Calculated properties

Compound; Symmetry; Theory; Remark; Result
wurtzite GaN; P63mc, #186; Tersoff (force field); -; "cell volume V 45.52 Å³; number of formula units Z 2"
CuAl2PN4; P-42m; r2SCANh; -; "unit cell volume 78.72 Å³; number of formula units Z 1; volume per atom 9.840 Å³"
NiCu2Ag; P4/mmm; DFT-LDA; -; volume of the conventional unit cell (4 atoms) 47.92 Å³
KLaTi2O6; P4/mmm; GGA-PBE; -; "conventional cell volume (10 atoms) 122.2 Å³; volume per atom 12.22 Å³"
ScRu2CP; Cmcm, #63; PET-OMat-S (machine-learned potential); -; "unit cell volume 278.1 Å³; number of formula units Z 4; volume per atom 13.90 Å³"
BaSn2(BO3)2; P-3, #147; r²SCAN; -; "volume of the conventional unit cell (Z = 1) 195.6 Å³; volume per atom 17.78 Å³"
ErAu2; I4/mmm, #139; r2SCANh; -; "conventional cell volume 120.7 Å³; number of formula units Z 2; volume per atom 20.12 Å³"
LaIrSb; P63/mmc, #194; GGA-PBEsol; -; volume of the unit cell (Z = 2) 144.1 Å³
Sr2Ca4TeS5; C2, #5; GGA-PBEsol; -; "unit cell volume 604.9 Å³; number of formula units Z 2"
Ru3Ni; Pmm2, #25; GGA-PBEsol; -; "conventional cell volume 50.75 Å³; number of formula units Z 1; volume per atom 12.69 Å³"
CuAgGa2Se4; I-4, #82; r²SCAN; -; "cell volume V 373.2 Å³; number of formula units Z 2"
Zr4NiPt; I422, #97; r²SCAN; -; cell volume (Z = 2) 232.2 Å³
B2 RhGa; Pm-3m; DFT-LDA; -; "unit cell volume (Z = 1) 26.30 Å³; volume per atom 13.15 Å³"
Cs2AuBi; Cmcm, #63; r²SCAN; -; "unit cell volume 2961 Å³; number of formula units Z 16"
Ba4TeSI2; P2/m, #10; MACE-MPA-0 (machine-learned potential); -; "volume of the conventional unit cell 329.2 Å³; number of atoms in the cell 8"
cubic Cs2AgBiI6; -; r²SCAN; -; "cell volume V 1791 Å³; number of formula units Z 4"
ScSbSe2Te; R3m, #160; PET-OMat-S+D3(BJ) (machine-learned potential); -; cell volume V (hexagonal axes, 15 atoms) 400.7 Å³
fluorite-type PtSn2; Fm-3m; GGA-PBE; -; conventional cell volume (Z = 4) 286.3 Å³
PbSe; Cmcm; GGA-PBEsol; -; "volume of the conventional unit cell 229.8 Å³; number of formula units Z 4"
NbCuSiSb; Cmcm, #63; r2SCAN+rVV10; -; "cell volume V 279.4 Å³; number of atoms in the cell 16"
NaHMn2O5; Cm; SevenNet-0 (machine-learned potential); not the ground state; "volume of the conventional unit cell 209.6 Å³; number of formula units Z 2; volume per atom 11.65 Å³"
Mo2PS2; P63/mmc, #194; r²SCAN; -; "unit cell volume (Z = 2) 173.7 Å³; volume per atom 17.37 Å³"
K14Cd9Tl21; P-62m; r²SCAN; -; "unit cell volume (44 atoms) 1502 Å³; volume per atom 34.14 Å³"
WSnGe2O8; P2/m; SevenNet-0 (machine-learned potential); -; "volume of the conventional unit cell (Z = 1) 133.3 Å³; volume per atom 11.11 Å³"
LaAu5; P6/mmm, #191; r²SCAN; -; "unit cell volume 126.6 Å³; number of formula units Z 1; volume per atom 21.10 Å³"
CuFeCm2O6; P21/c, #14; r2SCAN+U; -; unit cell volume (20 atoms) 230.8 Å³
Mg3S2Te; Immm, #71; DFT-LDA; -; "unit-cell volume 234.6 Å³; number of formula units Z 2; volume per atom 19.55 Å³"
La4SbP3; Pmmm, #47; r2SCAN+rVV10; -; "unit cell volume 235.7 Å³; number of atoms in the cell 8; volume per atom 29.46 Å³"
NiH10As4O16; P-1, #2; r2SCAN+U+rVV10; -; "unit-cell volume 312.8 Å³; number of atoms in the cell 31; volume per atom 10.09 Å³"
SnV3O8; P1, #1; r2SCAN+U; -; "unit-cell volume 123.7 Å³; number of atoms in the cell 12; volume per atom 10.31 Å³"
CsCl-type LaZn; Pm-3m; r2SCAN+rVV10; -; "volume of the conventional unit cell 51.92 Å³; number of atoms in the cell 2; volume per atom 25.96 Å³"
Mg2Gd3In; Cmmm, #65; MACE-MPA-0 (machine-learned potential); -; "volume of the unit cell (Z = 2) 332.3 Å³; volume per atom 27.69 Å³"